DFT results

1. S₆TeTi₂ (space group C2/m): r2SCAN+rVV10 shear modulus G 21.3 GPa, Young's modulus E 53.6 GPa, ν 0.26, density ρ 3.55 g/cm^3, K 28.0 GPa, universal elastic anisotropy index 9.3
2. Cu₄Mg₃Zr₂ (space group P3̄m1): r²SCAN shear modulus G 47.9 GPa, Young's modulus E 123 GPa, ν 0.28, density ρ 5.65 g/cm^3, K 94.3 GPa, universal elastic anisotropy index 0.67